Computed values

r²SCAN predicts that monoclinic Nb2SnC in C2/m, no. 12 has a L* of 74, a CIELAB a* of 1, a b* coordinate in CIELAB colour space of 0.00 and a CIELAB chroma of 1.